DFT results

With PBEsol, we obtain for LaBi3O4S2 [No. 6] a volume of the conventional unit cell of 178.6 Å³, a number of atoms in the cell of 10 and a volume per atom of 17.86 Å³.